compound & theory & remark & pressure in the simulation cell [GPa] \\
\hline
amorphous BN:H (46 at.% B, 46 at.% N and 8 at.% H, mass density 2.975 g cm⁻³) & r2SCAN+rVV10 & a learned potential made the glass; the glass is under strong stress & 11.1 \\
amorphous SiCN:H (27 at.% Si, 33 at.% C, 13 at.% N and 27 at.% H, mass density 2.168 g cm⁻³) & r2SCAN+rVV10 & a learned potential made the glass & -0.7 \\